Computed values

r2SCAN+DMFT at 600 K with a fixed double counting run on Hf2Co3Ni (R-3m), double counting: fixed, bands: r2scan, kelvin: 600 (remark: with mostly assumed scattering) finished: electronic contribution to the thermal conductivity of the paramagnetic phase at 600 K (DMFT) = 25.6 W/m-K